DFT results

At the DFT (PBE) level, gallium phosphate (Pmc2$_{1}$) shows a conventional cell volume (Z = 2) of 116.3 Å³.
At the PET-MAD-S 1.6 (machine-learned potential) level, titanite-type CaGe$_{2}$O$_{5}$ (C2/c) shows a conventional cell volume of 364.5 Å³ and a number of formula units Z of 4.
According to HSE06+D3, RuBi$_{4}$I$_{2}$ (I4/m) has a conventional cell volume (28 atoms) of 958.4 Å³.
According to PET-OMat-S (machine-learned potential), Hf$_{3}$Rh$_{4}$Ni (P4/mmm) has a conventional cell volume of 129.4 Å³ and a number of atoms in the cell of 8.
According to PET-OMat-S (machine-learned potential), YRe$_{2}$SiC (Cmcm) has a conventional cell volume (20 atoms) of 314.3 Å³.
At the DFT (PBEsol) level, TiPd$_{2}$ (I4/mmm) shows a conventional cell volume (6 atoms) of 89.46 Å³.
According to PET-OMat-S (machine-learned potential), stannite Cu$_{2}$HgGeS$_{4}$ has a conventional cell volume (16 atoms) of 326.7 Å³.
According to DFT (PBEsol), HfSi$_{5}$C$_{6}$ (P3m1) has a conventional cell volume (Z = 1) of 134.0 Å³.
At the r2SCAN meta-GGA level, TiVGe (P4/nmm) shows a conventional cell volume of 89.74 Å³ and a number of atoms in the cell of 6.
According to rev-vdW-DF2, HfMo$_{3}$Se$_{2}$Te$_{6}$ (P3m1) has a conventional cell volume of 303.3 Å³ and a number of atoms in the cell of 12.
According to DFT (PBE), InCu$_{7}$O$_{4}$ (C2/m) has a conventional cell volume (Z = 2) of 355.1 Å³.
According to r2SCAN+D4, InBi$_{3}$Te$_{4}$ (I4/mmm) has a conventional cell volume of 526.8 Å³ and a number of atoms in the cell of 16.
At the DFT (PBEsol) level, cotunnite-type manganese(II) fluoride (remark: not the ground state) shows a conventional cell volume of 130.7 Å³ and a number of formula units Z of 4.
According to r2SCAN meta-GGA, Li$_{2}$Al$_{2}$Se$_{3}$S (C2) has a conventional cell volume (16 atoms) of 355.6 Å³.
According to DFT (PBEsol), SrCuTeO$_{6}$ (P-31m) has a conventional cell volume (Z = 2) of 252.8 Å³.
According to r2SCAN+rVV10, aluminum monotelluride (P6$_{3}$/mmc) has a conventional cell volume of 250.9 Å³ and a number of atoms in the cell of 8.
At the DFT (PBEsol) level, CrMoN$_{2}$ (P-3m1) shows a conventional cell volume (Z = 1) of 35.37 Å³.
At the r2SCAN meta-GGA level, MgTiNi$_{2}$Bi$_{2}$ (I-42d) shows a conventional cell volume (Z = 4) of 455.3 Å³.
According to r2SCAN meta-GGA, Ba$_{7}$Ti$_{2}$Nb$_{4}$O$_{21}$ (R-3m) has a conventional cell volume (hexagonal axes) of 1432 Å³, a number of formula units Z of 3 and a volume per atom of 14.04 Å³.
At the r2SCAN meta-GGA level, RuPt$_{2}$ (C2/m) shows a conventional cell volume of 88.11 Å³, a number of formula units Z of 2 and a volume per atom of 14.69 Å³.
At the rVV10 level, TiNbMoZn (P4mm) shows a conventional cell volume (4 atoms) of 65.82 Å³.
At the vdW-DF level, SnGe$_{2}$C (P3m1) shows a conventional cell volume (Z = 1) of 88.01 Å³ and a volume per atom of 22.00 Å³.
At the PET-OMAD-S+D3(BJ) (machine-learned potential) level, In3GaTe2Se2 (P3m1) shows a conventional cell volume of 230.0 Å³, a number of atoms in the cell of 8 and a volume per atom of 28.75 Å³.
At the r2SCAN+rVV10 level, Mg(SO$_{3}$F)$_{2}$·4H$_{2}$O (C2/m) shows a conventional cell volume (Z = 2) of 442.5 Å³.